Crystal & Symmetry & Method & Remark & Result \\
\hline
O$_5$SnZn$_3$ & #51 & r2SCAN+rVV10 & - & unit-cell volume (Z = 4) 427.0 Å³ \\
cabriite (CuPd$_2$Sn) & - & DFT-r2SCAN & - & unit-cell volume (16 atoms) 247.4 Å³ \\
C$_2$Sr & #64 & r2SCAN+rVV10 & - & unit-cell volume 225.6 Å³; number of atoms in the cell 12 \\
Ag$_2$F$_7$ScZn & #44 & DFT-r2SCAN & - & unit-cell volume 615.1 Å³; number of atoms in the cell 44 \\
Au$_3$Cu$_3$Zn$_8$ & #2 & DFT-r2SCAN & - & unit-cell volume (Z = 1) 209.4 Å³; volume per atom 14.96 Å³ \\
Br$_2$NbSe$_2$Ta & #31 & optB86b-vdW & - & unit-cell volume 266.8 Å³; number of formula units Z 2 \\
Ag2ZnSiTe4 & I-4 & HSE06+D3 & - & unit-cell volume (16 atoms) 455.2 Å³ \\
BaSeO3 & P21/m & PET-OMAD-S (machine-learned potential) & - & unit-cell volume 171.4 Å³; number of atoms in the cell 10 \\
NiO$_3$Pb & #221 & MACE-MPA-0 (machine-learned potential) & - & unit-cell volume 59.25 Å³; number of formula units Z 1 \\
Na$_2$ScSe$_4$Y & #10 & PET-OMat-S (machine-learned potential) & - & unit-cell volume (8 atoms) 198.2 Å³; volume per atom 24.77 Å³ \\
Ba2ZnAl & Imm2 & N12 & - & unit-cell volume 247.3 Å³; number of formula units Z 2; volume per atom 30.91 Å³ \\
C$_8$H$_9$ClN$_2$O$_3$ & #2 & r2SCAN+D3(BJ) & - & unit-cell volume (46 atoms) 466.2 Å³; volume per atom 10.14 Å³ \\
Ta4NbW5 & P4/mmm & PET-OMAD-S (machine-learned potential) & - & unit-cell volume 165.2 Å³; number of formula units Z 1; volume per atom 16.52 Å³ \\
Al$_3$Fe$_5$Mn & #42 & DFT-PBEsol & doubtful & unit-cell volume 404.8 Å³; number of formula units Z 4 \\
CuBiSe2 & R3m & MACE-MPA-0 (machine-learned potential) & - & unit-cell volume (hexagonal axes, 12 atoms) 330.2 Å³ \\
wurtzite ZnTe & P63mc & MACE-MPA-0+D3(BJ) (machine-learned potential) & - & unit-cell volume (Z = 2) 114.8 Å³; volume per atom 28.70 Å³ \\
C$_2$ScTa & #166 & DFT-r2SCAN & - & unit-cell volume (hexagonal axes) 140.3 Å³; number of formula units Z 3 \\
alpha-B$_3$BiO$_6$ & #5 & HSEsol & - & unit-cell volume 226.0 Å³; number of formula units Z 2; volume per atom 11.30 Å³ \\
delafossite AgO$_2$Sc & #166 & DFT-r2SCAN & - & unit-cell volume (hexagonal axes, 12 atoms) 166.4 Å³ \\
Al$_2$C & #14 & DFT-r2SCAN & - & unit-cell volume 1002 Å³; number of formula units Z 26 \\
LaMnRuSi$_2$ & #5 & MACE-MPA-0 (machine-learned potential) & - & unit-cell volume (Z = 6) 534.1 Å³; volume per atom 17.80 Å³ \\
Ca$_3$GeN & #221 & DFT-r2SCAN & - & unit-cell volume (Z = 1) 110.0 Å³ \\
Cd$_3$In & #221 & PET-OMat-S (machine-learned potential) & - & unit-cell volume (4 atoms) 96.90 Å³ \\
LaOS & #64 & DFT-r2SCAN & - & unit-cell volume (Z = 8) 467.9 Å³; volume per atom 19.49 Å³ \\
HfTiN2 & Pmmn & DFT-PBE & - & unit-cell volume 85.82 Å³; number of atoms in the cell 8 \\
AsPt & #194 & HISS+SOC & - & unit-cell volume (Z = 2) 68.85 Å³ \\
Cu3Au-type CdPt$_3$ & - & PET-MAD-S 1.6 (machine-learned potential) & - & unit-cell volume 64.43 Å³; number of atoms in the cell 4; volume per atom 16.11 Å³ \\
BaPd2Ge & Cmcm & DFT-r2SCAN & - & unit-cell volume (Z = 4) 376.3 Å³ \\
Co$_3$FeMnNi$_3$ & #115 & vdW-DF2 & - & unit-cell volume 97.31 Å³; number of atoms in the cell 8 \\
Mo3Pt5 & Cmmm & EAM (force field) & - & unit-cell volume (16 atoms) 247.7 Å³; volume per atom 15.48 Å³ \\
NbSTe & #187 & PBE+D3(BJ) & - & unit-cell volume 128.8 Å³; number of atoms in the cell 6 \\
B$_8$Bi$_2$O$_{15}$ & #2 & DFT-r2SCAN & - & unit-cell volume 601.5 Å³; number of formula units Z 2 \\